DFT results

At the r2SCAN+rVV10 level, Na4CaGe2Se6 (C2) shows an average partial charge on sodium by Bader partitioning of 0.86 e, an average partial charge on calcium by Bader partitioning of 1.50 e, an average partial charge on germanium by Bader partitioning of 0.80 e and an average partial charge on selenium by Bader partitioning of -1.09 e. According to r²SCAN, Hg2F5 (P-1, no. 2) has an average partial charge on mercury by Bader partitioning of 1.52 e and an average partial charge on fluorine by Bader partitioning of -0.61 e. According to r2SCAN+rVV10, La6AsP4 (Cmcm, no. 63) has an average partial charge on lanthanum by Bader partitioning of 1.51 e, an average partial charge on arsenic by Bader partitioning of -1.81 e and an average partial charge on phosphorus by Bader partitioning of -1.81 e. At the r²SCAN level, ThOS (P4/nmm, no. 129) shows an average partial charge on thorium by Bader partitioning of 2.61 e, an average partial charge on oxygen by Bader partitioning of -1.36 e and an average partial charge on sulfur by Bader partitioning of -1.25 e. According to r2SCAN+rVV10, TiIrTe4 (P2/m) has an average partial charge on titanium by Bader partitioning of 1.47 e, an average partial charge on iridium by Bader partitioning of -0.35 e and an average partial charge on tellurium by Bader partitioning of -0.28 e. According to r2SCAN+rVV10, C15H11BrF3NO2S (P2_1, no. 4) has an average partial charge on carbon by Bader partitioning of 0.23 e, an average partial charge on hydrogen by Bader partitioning of 0.07 e, an average partial charge on oxygen by Bader partitioning of -0.96 e, an average partial charge on nitrogen by Bader partitioning of -0.58 e, an average partial charge on sulfur by Bader partitioning of 0.30 e and an average partial charge on bromine by Bader partitioning of -0.01 e. At the r2SCAN+rVV10 level, C10H6Cd2O10 (C2/c, no. 15) shows an average partial charge on cadmium by Bader partitioning of 1.45 e, an average partial charge on hydrogen by Bader partitioning of 0.47 e, an average partial charge on carbon by Bader partitioning of 0.68 e and an average partial charge on oxygen by Bader partitioning of -1.25 e. At the r²SCAN level, CuPtHf2 (P2_1/m, no. 11) shows an average partial charge on hafnium by Bader partitioning of 1.67 e, an average partial charge on platinum by Bader partitioning of -2.28 e and an average partial charge on copper by Bader partitioning of -1.05 e. According to r2SCAN+rVV10, Na3GeSe3 (P21/c) has an average partial charge on sodium by Bader partitioning of 0.86 e, an average partial charge on germanium by Bader partitioning of 0.78 e and an average partial charge on selenium by Bader partitioning of -1.11 e. According to r2SCAN+rVV10, URb4S5 (I4, no. 79) has an average partial charge on rubidium by Bader partitioning of 0.80 e, an average partial charge on uranium by Bader partitioning of 2.17 e and an average partial charge on sulfur by Bader partitioning of -1.08 e. At the r2SCAN+U level, CaAg2PuCl8 (P2/m) shows an average partial charge on silver by Bader partitioning of 0.69 e, an average partial charge on calcium by Bader partitioning of 1.60 e, an average partial charge on plutonium by Bader partitioning of 2.26 e and an average partial charge on chlorine by Bader partitioning of -0.66 e. At the r2SCAN+U level, Pu2Br3F2 (C2/m, no. 12) shows an average partial charge on plutonium by Bader partitioning of 1.89 e, an average partial charge on bromine by Bader partitioning of -0.72 e and an average partial charge on fluorine by Bader partitioning of -0.81 e. According to r2SCAN+rVV10, C14H28N2O12Zn (P-1, no. 2) has an average partial charge on nitrogen by Bader partitioning of -1.34 e, an average partial charge on hydrogen by Bader partitioning of 0.40 e, an average partial charge on zinc by Bader partitioning of 1.39 e, an average partial charge on carbon by Bader partitioning of 0.40 e and an average partial charge on oxygen by Bader partitioning of -1.28 e. At the r²SCAN level, Mg14YLa (P-6m2, no. 187) shows an average partial charge on lanthanum by Bader partitioning of -0.90 e, an average partial charge on yttrium by Bader partitioning of -0.82 e and an average partial charge on magnesium by Bader partitioning of 0.12 e. At the r²SCAN level, RhF3 (Cmc21) shows an average partial charge on rhodium by Bader partitioning of 1.74 e and an average partial charge on fluorine by Bader partitioning of -0.58 e. According to r²SCAN, IrNi2Ta (Cmcm, no. 63) has an average partial charge on tantalum by Bader partitioning of 1.56 e, an average partial charge on nickel by Bader partitioning of -0.23 e and an average partial charge on iridium by Bader partitioning of -1.11 e.